Ag<sub>2</sub>BaSi<sub>2</sub> (P4/nmm, No. 129)
functional: r²SCAN
wavelength at the reflectance minimum: 460 nm
reflectance at the dip: 31 %

In<sub>4</sub>SbSe<sub>3</sub> (I4/mmm, No. 139)
functional: r2SCAN+rVV10
wavelength at the reflectance minimum: 690 nm
reflectance at the dip: 35 %

FeLaSc<sub>3</sub> (Pm-3m, No. 221)
functional: r²SCAN
wavelength at the reflectance minimum: 420 nm
reflectance at the dip: 53 %

B<sub>2</sub>LaNiRu (I-4m2, No. 119)
functional: r²SCAN
wavelength at the reflectance minimum: 730 nm
reflectance at the dip: 45 %

Ni2HfGa (P63/mmc)
functional: r²SCAN
wavelength at the reflectance minimum: 580 nm
reflectance at the dip: 38 %

EuHg (Pm-3m, No. 221)
functional: r²SCAN
wavelength at the reflectance minimum: 560 nm
reflectance at the dip: 52 %

Al<sub>2</sub>Au<sub>4</sub>InLa (R-3m, No. 166)
functional: r²SCAN
wavelength at the reflectance minimum: 660 nm
reflectance at the dip: 57 %

Al<sub>4</sub>Pt<sub>4</sub>Sr<sub>3</sub> (Cmcm, No. 63)
functional: r²SCAN
wavelength at the reflectance minimum: 410 nm
reflectance at the dip: 43 %

Ga<sub>3</sub>Sc<sub>2</sub>Zn (Fmmm, No. 69)
functional: r²SCAN
wavelength at the reflectance minimum: 510 nm
reflectance at the dip: 49 %

RuSc<sub>3</sub> (Cmcm, No. 63)
functional: r²SCAN
wavelength at the reflectance minimum: 480 nm
reflectance at the dip: 48 %

Ir<sub>3</sub>SiY<sub>2</sub> (P6<sub>3</sub>/mmc, No. 194)
functional: r²SCAN
wavelength at the reflectance minimum: 580 nm
reflectance at the dip: 46 %

TiIrPdGa (I-4m2)
functional: r²SCAN
wavelength at the reflectance minimum: 540 nm
reflectance at the dip: 50 %

InIr<sub>4</sub>La<sub>2</sub>Si<sub>3</sub> (P-4m2, No. 115)
functional: r²SCAN
wavelength at the reflectance minimum: 440 nm
reflectance at the dip: 42 %

GeInIr<sub>2</sub>Mg<sub>4</sub> (P-6m2, No. 187)
functional: r²SCAN
wavelength at the reflectance minimum: 740 nm
reflectance at the dip: 49 %

KLi6ZrO6 (R-3m)
functional: r²SCAN
wavelength at the reflectance minimum: 660 nm
reflectance at the dip: 2 %

CaGeZn (P6<sub>3</sub>/mmc, No. 194)
functional: r²SCAN
wavelength at the reflectance minimum: 410 nm
reflectance at the dip: 37 %

B<sub>2</sub>LaRh<sub>3</sub> (P6/mmm, No. 191)
functional: r²SCAN
wavelength at the reflectance minimum: 480 nm
reflectance at the dip: 42 %

CaRh<sub>2</sub>Sn (Fm-3m, No. 225)
functional: r²SCAN
wavelength at the reflectance minimum: 630 nm
reflectance at the dip: 40 %

AgIrMg<sub>5</sub> (P4/mmm, No. 123)
functional: r²SCAN
wavelength at the reflectance minimum: 460 nm
reflectance at the dip: 56 %

C<sub>2</sub>CsO<sub>6</sub>Tl<sub>2</sub> (P-1, No. 2)
functional: r²SCAN
wavelength at the reflectance minimum: 530 nm
reflectance at the dip: 8 %

BaCa<sub>2</sub>LaNi (P4/mmm, No. 123)
functional: r²SCAN
wavelength at the reflectance minimum: 660 nm
reflectance at the dip: 53 %

Fe<sub>5</sub>Ti<sub>4</sub>Zn (P4/mmm, No. 123)
functional: r²SCAN
wavelength at the reflectance minimum: 630 nm
reflectance at the dip: 47 %

Hf3ZrSb2P2 (P3m1)
functional: r²SCAN
wavelength at the reflectance minimum: 440 nm
reflectance at the dip: 42 %

Hf3CN2 (Immm)
functional: r²SCAN
wavelength at the reflectance minimum: 410 nm
reflectance at the dip: 13 %